Calculations on Sr3MnAs3 (Pnma) (600 K) with r2SCAN+rVV10 (remark: metallic, and in good metals electrons carry most of the heat; the lattice part leaves out scattering by electrons, so may be too high) yield a κL of 0.80 W/m·K, a lattice thermal conductivity κl in the absence of isotopic disorder of 0.80 W/m·K, a κL at 100 nm grain size of 0.72 W/m·K, a thermal diffusivity α (lattice only) of 0.54 mm²/s, a constant-volume heat capacity of 1.47 MJ/(m³ K) and an anharmonic phonon linewidth as a percentage of phonon frequency (weighted by heat capacity) of 3.8.

Calculations on MnGa2SeS3 (P1) (at 600 K) with r2SCAN yield a κL of 4.2 W/m·K, a lattice thermal conductivity κl in the absence of isotopic disorder of 4.2 W/m·K, a κL at 100 nm grain size of 2.6 W/m·K, a thermal diffusivity α (lattice only) of 2.4 mm²/s, a constant-volume heat capacity of 1.78 MJ/(m³ K) and an anharmonic phonon linewidth as a percentage of phonon frequency (weighted by heat capacity) of 2.5.

With r2SCAN, we obtain for Na2Li2B2O5 (Cmcm) (at 300 K) a κL of 2.7 W/m·K, a lattice thermal conductivity κl in the absence of isotopic disorder of 2.8 W/m·K and a constant-volume heat capacity of 2.74 MJ/(m³ K).

With r2SCAN+rVV10, we obtain for 2H-SnS2 (600 K) a phonon thermal conductivity along the a axis of 7.6 W/m·K, a b-direction phonon thermal conductivity kph of 7.6 W/m·K and a LTC along the c-axis of 1.1 W/m·K.